CoIn₂ (#70), [001] axis strained by +1.5%, remaining dimensions unchanged / HISS / density of states within about 0.4 eV of the Fermi level: 0.379 states/eV per atom / energy relative to the unstrained cell: 2.306 meV/atom / uniaxial stress, positive in tension: 2.751 GPa
Mn₃Pd (#115) / BEEF-vdW / density of states within about 0.4 eV of the Fermi level: 1.043 states/eV per atom / largest spin moment on one atom: 3.119 μB